DFT results

SOGGA gives AlAgBa (space group P4/nmm) a cell volume V of 166.1 Å³ and a number of atoms in the cell of 6.
r2SCAN+rVV10 gives Ba3B4O8Cl2 (space group P2/c) a cell volume V (34 atoms) of 596.0 Å³.
DFT-r2SCAN predicts that alpha-MgH2 has a cell volume V (6 atoms) of 59.78 Å³.
r2SCAN+rVV10 predicts that GaSrS3 (space group C2) has a cell volume V (Z = 32) of 3749 Å³ and a volume per atom of 23.43 Å³.
MACE-MPA-0 (machine-learned potential) gives CoMoNb2 (space group P4/mmm) a cell volume V of 62.74 Å³, a number of formula units Z of 1 and a volume per atom of 15.68 Å³.
r2SCAN+U predicts that MoFeO4 (space group I4/mmm) has a cell volume V (Z = 8) of 582.2 Å³.
optB88-vdW gives ZrPtS4 (space group C2/m) a cell volume V (Z = 2) of 251.9 Å³ and a volume per atom of 20.99 Å³.
PET-MAD-S 1.6 (machine-learned potential) gives MoAg2 (space group R-3m) a cell volume V (hexagonal axes) of 149.6 Å³ and a number of atoms in the cell of 9.
B3LYP predicts that Si7C (space group P-43m) has a cell volume V of 141.4 Å³, a number of atoms in the cell of 8 and a volume per atom of 17.68 Å³.
DFT-HSE06 gives Rh2O3(II)-type In2O3 a cell volume V of 245.3 Å³, a number of formula units Z of 4 and a volume per atom of 12.27 Å³.
PBEsol0 predicts that Na2KCl3 (space group P-3m1) has a cell volume V (Z = 1) of 146.2 Å³.
DFT-PBEsol gives AlZnMg6 (space group Pm-3) a cell volume V (Z = 1) of 162.5 Å³.
PET-MAD-S 1.6 (machine-learned potential) gives monoclinic ZrO2 a cell volume V (Z = 4) of 141.8 Å³ and a volume per atom of 11.82 Å³.
DFT-r2SCAN predicts that Mg23Y6Ge (space group Fm-3m) has a cell volume V of 2926 Å³, a number of atoms in the cell of 120 and a volume per atom of 24.38 Å³.
r2SCAN+rVV10 gives Ag9Ni4La11 (space group Cmmm) a cell volume V (48 atoms) of 1172 Å³.
DFT-r2SCAN predicts that Na2AsH (space group I4mm) has a cell volume V of 172.3 Å³ and a number of atoms in the cell of 8.